Within r2SCAN+rVV10, Au3SrSb2 in No. 2 is found to have an Au 5d electron count per atom (filled states) of 9.7, a barycentre of the filled part of the Au 5d band referenced to the Fermi energy of -4.88 eV, a Sb 5s electron count per atom (filled states) of 1.8, a barycentre of the filled part of the Sb 5s band referenced to the Fermi energy of -9.92 eV, a Sb 5p electron count per atom (filled states) of 3.9 and a barycentre of the filled part of the Sb 5p band referenced to the Fermi energy of -3.56 eV.

Within r2SCAN+U, NiSr3Ge2O8 in No. 164 is found to have an O 2p electron count per atom (filled states) of 5.2 and an oxygen 2p band centre (filled states only, valence band top at zero) of -1.87 eV.

Within r2SCAN, Ga3ZnY2 in No. 44 is found to have a Ga 4p electron count per atom (filled states) of 2.5 and a barycentre of the filled part of the Ga 4p band referenced to the Fermi energy of -2.73 eV.

Ti3Zn2O8 in No. 12 was studied in r2SCAN, where its Zn 3d electron count per atom (filled states) equals 9.9, its zinc 3d band centre (filled states only, valence band top at zero) equals -4.41 eV, its Ti 3d electron count per atom (filled states) equals 1.9, its titanium 3d band centre (filled states only, valence band top at zero) equals -3.29 eV, its O 2p electron count per atom (filled states) equals 5.0 and its oxygen 2p band centre (filled states only, valence band top at zero) equals -2.58 eV.

TaTl2F7 in No. 15 was studied in r2SCAN, where its Tl 6s electron count per atom (filled states) equals 1.9, its thallium 6s band centre (filled states only, valence band top at zero) equals -1.43 eV, its Tl 6p electron count per atom (filled states) equals 0.4, its thallium 6p band centre (filled states only, valence band top at zero) equals -3.08 eV, its Ta 5d electron count per atom (filled states) equals 2.0 and its tantalum 5d band centre (filled states only, valence band top at zero) equals -4.65 eV.

Mn2AsTe in No. 187 was studied in r2SCAN, where its Mn 3d electron count per atom (filled states) equals 5.5, its barycentre of the filled part of the Mn 3d band referenced to the Fermi energy equals -3.48 eV, its As 4s electron count per atom (filled states) equals 1.8, its barycentre of the filled part of the As 4s band referenced to the Fermi energy equals -11.04 eV, its As 4p electron count per atom (filled states) equals 4.2 and its barycentre of the filled part of the As 4p band referenced to the Fermi energy equals -3.01 eV.

Within r2SCAN+U, NpAlNaO5 in No. 15 is found to have an Al 3p electron count per atom (filled states) of 0.6, an aluminum 3p band centre (filled states only, valence band top at zero) of -2.96 eV, a Np 6d electron count per atom (filled states) of 1.7, a neptunium 6d band centre (filled states only, valence band top at zero) of -3.11 eV, a Np 5f electron count per atom (filled states) of 3.5 and a neptunium 5f band centre (filled states only, valence band top at zero) of -1.33 eV.

ZnAu2Ca in No. 166 was studied in r2SCAN, where its Au 5d electron count per atom (filled states) equals 9.8, its barycentre of the filled part of the Au 5d band referenced to the Fermi energy equals -4.83 eV, its Zn 3d electron count per atom (filled states) equals 10 and its barycentre of the filled part of the Zn 3d band referenced to the Fermi energy equals -7.67 eV.

Within r2SCAN+rVV10, C9H7BN10 in No. 2 is found to have a C 2p electron count per atom (filled states) of 2.8, a carbon 2p band centre (filled states only, valence band top at zero) of -4.74 eV, a H 1s electron count per atom (filled states) of 0.7, a hydrogen 1s band centre (filled states only, valence band top at zero) of -5.67 eV, a B 2p electron count per atom (filled states) of 1.6 and a boron 2p band centre (filled states only, valence band top at zero) of -7.43 eV.

Within r2SCAN+rVV10, Cs2U2ZrSe6 in C2/m is found to have a Se 4p electron count per atom (filled states) of 4.7 and a barycentre of the filled part of the Se 4p band referenced to the Fermi energy of -3.44 eV.

Within r2SCAN+rVV10, sulvanite NbCu3Te4 is found to have a Cu 3d electron count per atom (filled states) of 9.8, a copper 3d band centre (filled states only, valence band top at zero) of -2.58 eV, a Nb 4d electron count per atom (filled states) of 4.4, a niobium 4d band centre (filled states only, valence band top at zero) of -2.58 eV, a Te 5s electron count per atom (filled states) of 1.8 and a tellurium 5s band centre (filled states only, valence band top at zero) of -11.34 eV.

AlScTeO6 in No. 163 was studied in r2SCAN, where its Te 5p electron count per atom (filled states) equals 1.2, its tellurium 5p band centre (filled states only, valence band top at zero) equals -5.22 eV, its O 2p electron count per atom (filled states) equals 5.0 and its oxygen 2p band centre (filled states only, valence band top at zero) equals -2.37 eV.

Within r2SCAN+rVV10, Ag5Te3 in No. 140 is found to have an Ag 4d electron count per atom (filled states) of 9.8, a barycentre of the filled part of the Ag 4d band referenced to the Fermi energy of -4.51 eV, a Te 5s electron count per atom (filled states) of 1.9, a barycentre of the filled part of the Te 5s band referenced to the Fermi energy of -11.41 eV, a Te 5p electron count per atom (filled states) of 4.6 and a barycentre of the filled part of the Te 5p band referenced to the Fermi energy of -2.89 eV.

Within r2SCAN, NiCr4V5 in No. 123 is found to have a V 3d electron count per atom (filled states) of 3.9, a barycentre of the filled part of the V 3d band referenced to the Fermi energy of -1.71 eV, a Cr 3d electron count per atom (filled states) of 5.2, a barycentre of the filled part of the Cr 3d band referenced to the Fermi energy of -1.68 eV, a Ni 3d electron count per atom (filled states) of 8.7 and a barycentre of the filled part of the Ni 3d band referenced to the Fermi energy of -2.67 eV.

Within r2SCAN, SrCa2Ge4 in Immm is found to have a Ge 4s electron count per atom (filled states) of 1.5, a barycentre of the filled part of the Ge 4s band referenced to the Fermi energy of -8.76 eV, a Ge 4p electron count per atom (filled states) of 3.4 and a barycentre of the filled part of the Ge 4p band referenced to the Fermi energy of -2.86 eV.

Sr2In5Ga3 in P-4m2 was studied in r2SCAN, where its In 5s electron count per atom (filled states) equals 1.1, its barycentre of the filled part of the In 5s band referenced to the Fermi energy equals -5.97 eV, its In 5p electron count per atom (filled states) equals 2.2, its barycentre of the filled part of the In 5p band referenced to the Fermi energy equals -3.29 eV, its Ga 4s electron count per atom (filled states) equals 1.1 and its barycentre of the filled part of the Ga 4s band referenced to the Fermi energy equals -6.50 eV.

Rb2GeB4O9 in No. 4 was studied in r2SCAN, where its Rb 4p electron count per atom (filled states) equals 6.0, its rubidium 4p band centre (filled states only, valence band top at zero) equals -9.03 eV, its Ge 4s electron count per atom (filled states) equals 0.6, its germanium 4s band centre (filled states only, valence band top at zero) equals -8.23 eV, its Ge 4p electron count per atom (filled states) equals 1.0 and its germanium 4p band centre (filled states only, valence band top at zero) equals -4.93 eV.

Sn2Hf2Y2N in No. 139 was studied in r2SCAN, where its Y 4d electron count per atom (filled states) equals 2.1, its barycentre of the filled part of the Y 4d band referenced to the Fermi energy equals -2.11 eV, its Hf 5d electron count per atom (filled states) equals 2.8, its barycentre of the filled part of the Hf 5d band referenced to the Fermi energy equals -2.86 eV, its Sn 5s electron count per atom (filled states) equals 1.3 and its barycentre of the filled part of the Sn 5s band referenced to the Fermi energy equals -8.05 eV.

β-zirconium monosilicide was studied in r2SCAN, where its Zr 4d electron count per atom (filled states) equals 3.3, its barycentre of the filled part of the Zr 4d band referenced to the Fermi energy equals -2.43 eV, its Si 3p electron count per atom (filled states) equals 2.9 and its barycentre of the filled part of the Si 3p band referenced to the Fermi energy equals -3.90 eV.

Within r2SCAN+rVV10, LaCu2Sb2O4Se2 in I4/mmm is found to have a Se 4p electron count per atom (filled states) of 4.8 and a barycentre of the filled part of the Se 4p band referenced to the Fermi energy of -3.26 eV.

Ga9Ru3La2 in No. 63 was studied in r2SCAN, where its La 5d electron count per atom (filled states) equals 2.3, its barycentre of the filled part of the La 5d band referenced to the Fermi energy equals -2.66 eV, its La 4f electron count per atom (filled states) equals 0.2, its barycentre of the filled part of the La 4f band referenced to the Fermi energy equals -1.63 eV, its Ru 4d electron count per atom (filled states) equals 7.5 and its barycentre of the filled part of the Ru 4d band referenced to the Fermi energy equals -1.99 eV.

Within r2SCAN, Al2PdHf in No. 63 is found to have a Hf 5d electron count per atom (filled states) of 3.0, a barycentre of the filled part of the Hf 5d band referenced to the Fermi energy of -2.53 eV, a Pd 4d electron count per atom (filled states) of 9.2, a barycentre of the filled part of the Pd 4d band referenced to the Fermi energy of -4.60 eV, an Al 3p electron count per atom (filled states) of 2.3 and a barycentre of the filled part of the Al 3p band referenced to the Fermi energy of -3.62 eV.

Within r2SCAN, ScRb2F5 in No. 12 is found to have a Rb 4p electron count per atom (filled states) of 6.0, a rubidium 4p band centre (filled states only, valence band top at zero) of -6.52 eV, a Sc 3d electron count per atom (filled states) of 1.0, a scandium 3d band centre (filled states only, valence band top at zero) of -1.57 eV, a F 2p electron count per atom (filled states) of 5.7 and a fluorine 2p band centre (filled states only, valence band top at zero) of -0.84 eV.

Within r2SCAN, indium vanadate-I is found to have an In 5s electron count per atom (filled states) of 0.5, an indium 5s band centre (filled states only, valence band top at zero) of -5.28 eV, an In 5p electron count per atom (filled states) of 0.6, an indium 5p band centre (filled states only, valence band top at zero) of -3.53 eV, a V 3d electron count per atom (filled states) of 2.9 and a vanadium 3d band centre (filled states only, valence band top at zero) of -3.04 eV.